Simulation summary

When monoclinic HfZrI4 in P2/m, No. 10 is calculated with r²SCAN+rVV10, the total magnetic moment is 0.00 μB per formula unit.